{"formula": "monoclinic SnFe₂Br₈", "sg": "C2/m", "xc": "r²SCAN+U+rVV10", "energy separation to the next valence band of the same spin [eV]": 0.71}
{"formula": "monoclinic MnRaCl₅", "sg": "Cc", "xc": "r²SCAN+U+rVV10", "energy separation to the next valence band of the same spin [eV]": 0.00}
{"formula": "C12H8MnN8", "sg": "P21", "xc": "r²SCAN+rVV10", "energy separation to the next valence band of the same spin [eV]": 0.03}
{"formula": "monoclinic FeRb₂P₂O₆", "sg": "C2/m", "xc": "r²SCAN+U", "energy separation to the next valence band of the same spin [eV]": 0.77}